DFT results

DFT (r2SCAN) predicts that Rh1 Ru3 (space group Pm-3m) (remark: doubtful) has a crystallographic density D_x of 12.38 g cm⁻³. r²SCAN+rVV10 predicts that Cs1 F6 Pa1 (space group Cmme) has a crystallographic density D_x of 5.21 g cm⁻³, a signed distance to the hull of all other phases (positive above) of -39 meV atom⁻¹ and an E_coh of 5.54 eV atom⁻¹.